YCu2 on Si(111) / r2SCAN with HSE06 band edges (remark: this method failed its lab check) / electron injection barrier: 0.30 eV / hole injection barrier: 0.81 eV
hexagonal Ca2NiB in P-6m2, no. 187 / r²SCAN / density ρ: 3.20 g/cm3 / atomisation energy per atom: 3.86 eV atom⁻¹ / D(E_F): 0.339 per eV per atom
BaRh2F12 in P-1, sheet, 1 layer / PET-OMat-S+D3(BJ) (machine-learned potential) / cleavage energy E_cl: 0.2 J/m2
monoclinic Ca3Co4Ga2(001) in C2/m, no. 12, film thickness 7.7 Å / HSE06 (remark: doubtful) / average DOS within approximately ±0.2 eV of the Fermi level: 0.331 states/eV per atom / spin polarization near the Fermi level: 0.03 %
Ta3Nb3Sb2 in Pmm2 / r²SCAN / G-modulus: 90.2 GPa / modulus of elasticity in tension: 234 GPa / Poisson's coefficient ν: 0.30 / density ρ: 12.1 g/cm3 / bulk modulus: 190 GPa / universal anisotropy factor A_U: 0.39
triclinic FrP15 in P-1, no. 2 / r2SCAN+rVV10 / occupation n_3p per P atom: 3.4 / phosphorus 3p band centre (filled states only, valence band top at zero): -3.86 eV
tetragonal GaAlSb2 in P-4m2, no. 115 / r2SCAN+rVV10 / specific heat c at T = 300 K: 0.274 J/g·K
CaMnSi2O6 in C2/c / r2SCAN+U / site-averaged Mn spin moment (incl. induced contributions): 5 Bohr magnetons
tetragonal LaPdGeSi2 in I4mm, no. 107 / r²SCAN / imaginary dielectric function ε_2 (interband only) at 3 eV: 19 / imaginary dielectric function ε_2 (interband only) at 5 eV: 7.0
monoclinic Cu2ZnSnSe3S in Cm, no. 8, constrained to the Cu2CdSnSe3S lattice / PBEsol / minimum optical phonon frequency ω_min at the Γ point (imaginary modes negative): 64.04 cm⁻¹
hexagonal InN / PBEsol / formation enthalpy: 0.0 eV atom⁻¹; vs expt.: formation enthalpy = -4.2 kcal/mol (298 K)
monoclinic Cs3Rb2OsO6 in C2/m, no. 12 / r²SCAN / effective density of states in the valence band at 300 K: 4.2e+20 per cm³ / ΔE to next VB (same spin): 1.70 eV / magnitude of the VBM offset between spin channels: 1.48 eV
orthorhombic Zr2IrPd in Amm2, no. 38 / r²SCAN / real dielectric function ε_1(633 nm): 2.1 / imaginary relative permittivity (2nk) at 633 nm: 22
monoclinic In3AsTe3 in Cm, no. 8 / r2SCAN+rVV10 / density ρ: 5.68 g/cm3 / formation energy with respect to competing phases: 9 meV per atom / atomisation energy per atom: 3.04 eV atom⁻¹
Mg5Zn2In in I4/mcm / r²SCAN / average Bader volume per Mg atom: 8.5 Å3 / average Bader volume per Zn atom: 35.3 Å3 / average Bader volume per In atom: 52.1 Å3
matlockite-type TbOCl, free holes / r2SCAN + SOC / maximum S²σ/τ at 300 K: 22 ×10¹⁰ W/(m K² s) / maximum S²σ/τ at 600 K: 52 ×10¹⁰ W/(m K² s) / maximum S²σ/τ at 900 K: 69 ×10¹⁰ W/(m K² s)
monoclinic CdF2·2H2O in C2/m, no. 12 / r2SCAN+rVV10 / electron effective mass: 0.49 m_e
tetragonal FrAl(NH2)4 in P4/n, no. 85 / r2SCAN+rVV10 / density of states effective mass for electrons: 0.37 m_e / effective DOS N_c (T = 300 K): 5.6e+18 per cm³ / ΔE to next CB: 1.35 eV / hole effective mass: 7.1 m_e / density-of-states mass m_d* for holes: 12 m_e / effective density of states in the valence band at 300 K: 1e+21 per cm³
monoclinic CsLiSnO3 in P2_1/m, no. 11 / r2SCAN shifted to the HSE06 gap / direct absorption onset at α = 1 μm⁻¹: 4.34 eV / calculated absorption onset relative to the band gap: 0.24 eV / direct absorption onset at α = 10 μm⁻¹: 5.18 eV / direct optical absorption coefficient α at λ = 589 nm: 0.00 per μm / ideal solar cell efficiency for a 0.5 μm thick absorber with direct absorption only: 0.0 %
zircon-type ScVO4 / G0W0+BSE / binding energy of the lowest zero-momentum exciton: 0.768 eV / index of refraction at 589 nm (excitons included): 2.195
trigonal KCuHgF6 in P312, no. 149 / r²SCAN / magnitude of C_Q(Cu): 1.45 MHz / highest-frequency Cu NQR line: 0.725 MHz / zz component of the F electric-field-gradient tensor in its principal axis system: 11.0 ×10²¹ V/m² / EFG asymmetry parameter η at the F site: 0.80
trigonal HgZn5S5Se in P3m1, no. 156, -2.4% [0001] uniaxial strain, lateral dimensions fixed / M11 / onset energy of strong light absorption (abs. coeff. 10/μm): 7.011 eV / spectral reflectance at 589 nm: 10.69 % / index of refraction at 589 nm: 1.971 / Im(ñ) at 589 nm: 0.000 / index of refraction at 193 nm: 2.281 / Im(ñ) at 193 nm: 0.000
γ′-GaSe in R-3m, no. 166, nanosheet, layer number N = 1 / HSE06+D3 / cleavage energy E_cl: 0.2 J/m2
tetragonal MgMn2S4 in I4_1/amd, no. 141 / HSE06 / calculated direct gap E_g^dir: 1.04 eV